First-principles data

## Au₂Pt₉Cr [P4/mmm]
DFT-PBEsol results
remark: doubtful
near-Fermi-level density of states (DOS, window half-width ≈ 0.4 eV): 1.137 states/eV per atom
largest atomic spin magnetic moment: 2.342 Bohr magnetons